Computed values

At the r²SCAN level, Te1 Ti3 (P2₁/m) shows a volume of the unit cell of 149.6 Å³ and a number of formula units Z of 2.
At the PBEsol level, As2 Ga2 In1 N1 (Imm2) shows a unit cell volume of 238.6 Å³ and a number of atoms in the cell of 12.